First-principles data

r²SCAN+rVV10 gives Tl3ScS3 (P21/m) a calculated spin-orbit-corrected direct band-gap energy of 1.54 eV.
r²SCAN+rVV10 predicts that ZnIn2Te2S2 (#5) has a calculated spin-orbit-corrected direct band-gap energy of 1.01 eV.
r²SCAN+rVV10 gives In6I5Br (#12) a calculated spin-orbit-corrected direct band-gap energy of 0.93 eV.
r²SCAN+rVV10 predicts that CaAu2Br8 (I422) has a calculated spin-orbit-corrected direct band-gap energy of 0.90 eV.
r2SCAN predicts that Ba2Cu2HfS5 (#12) has a calculated spin-orbit-corrected direct band-gap energy of 0.65 eV.